Simulation summary

[r2SCAN] CuIn2Sr5 (No. 46), (100)-oriented surface (remark: on (100), with the saddle 0.04 eV below the gas): r2SCAN activation energy for NH3 dissociation from the gas phase = 0.00 eV